| Compound | Symmetry | Theory | Result |
|---|---|---|---|
| Sc2AsSe | Pmmn | DFT (r2SCAN) | average Bader volume per Sc atom 11.3 Å³; average Bader volume per As atom 29.9 Å³; average Bader volume per Se atom 29.5 Å³ |
| CsS4VY | P21/m, No. 11 | r²SCAN+rVV10 | average Bader volume per Cs atom 38.1 Å³; average Bader volume per Y atom 15.0 Å³; average Bader volume per V atom 10.0 Å³; average Bader volume per S atom 31.9 Å³ |
| MnPt5Sn | P4/mmm | DFT (r2SCAN) | average Bader volume per Mn atom 9.6 Å³; average Bader volume per Pt atom 18.5 Å³; average Bader volume per Sn atom 15.9 Å³ |
| Ni3Ti4Zn | R-3m, No. 166 | DFT (r2SCAN) | average Bader volume per Ti atom 10.6 Å³; average Bader volume per Ni atom 17.6 Å³; average Bader volume per Zn atom 15.8 Å³ |
| Fr2MnVS4 | C2/c | r²SCAN+rVV10 | average Bader volume per Fr atom 42.2 Å³; average Bader volume per Mn atom 13.4 Å³; average Bader volume per V atom 10.0 Å³; average Bader volume per S atom 34.2 Å³ |
| Ge2Ni2Pd | Pm, No. 6 | DFT (r2SCAN) | average Bader volume per Ni atom 11.6 Å³; average Bader volume per Pd atom 15.8 Å³; average Bader volume per Ge atom 14.0 Å³ |
| AgCaO12P3Ti | R3c, No. 161 | DFT (r2SCAN) | average Bader volume per Ag atom 12.6 Å³; average Bader volume per Ca atom 13.2 Å³; average Bader volume per Ti atom 7.1 Å³; average Bader volume per P atom 2.9 Å³; average Bader volume per O atom 16.0 Å³ |
| Ag2GaSr2 | C2/m, No. 12 | DFT (r2SCAN) | average Bader volume per Sr atom 22.2 Å³; average Bader volume per Ag atom 34.1 Å³; average Bader volume per Ga atom 25.6 Å³ |
| Te6TiV2 | P-1, No. 2 | r²SCAN+rVV10 | average Bader volume per Ti atom 10.8 Å³; average Bader volume per V atom 11.5 Å³; average Bader volume per Te atom 35.0 Å³ |
| CNTi4 | P2/m, No. 10 | DFT (r2SCAN) | average Bader volume per Ti atom 13.0 Å³; average Bader volume per C atom 13.2 Å³; average Bader volume per N atom 11.4 Å³ |
| Al19Gd3Ni5 | Cmcm, No. 63 | DFT (r2SCAN) | average Bader volume per Gd atom 17.9 Å³; average Bader volume per Ni atom 28.0 Å³; average Bader volume per Al atom 12.7 Å³ |
| Fe2Pt3Zn | P4/mmm, No. 123 | DFT (r2SCAN) | average Bader volume per Fe atom 10.0 Å³; average Bader volume per Pt atom 17.9 Å³; average Bader volume per Zn atom 10.2 Å³ |
| CeCoF8Na2 | P2/m, No. 10 | r²SCAN+U | average Bader volume per Na atom 8.0 Å³; average Bader volume per Ce atom 14.7 Å³; average Bader volume per Co atom 10.4 Å³; average Bader volume per F atom 14.1 Å³ |
| CaCu2LaO5 | P4/mmm, No. 123 | DFT (r2SCAN) | average Bader volume per Ca atom 10.9 Å³; average Bader volume per La atom 17.5 Å³; average Bader volume per Cu atom 8.9 Å³; average Bader volume per O atom 11.4 Å³ |
| Ba2HfSe6Zr | Fm-3m, No. 225 | r²SCAN+rVV10 | average Bader volume per Ba atom 29.4 Å³; average Bader volume per Hf atom 12.6 Å³; average Bader volume per Zr atom 12.8 Å³; average Bader volume per Se atom 33.4 Å³ |
| CdF3In | C2/m, No. 12 | r²SCAN+rVV10 | average Bader volume per Cd atom 14.2 Å³; average Bader volume per In atom 25.9 Å³; average Bader volume per F atom 13.9 Å³ |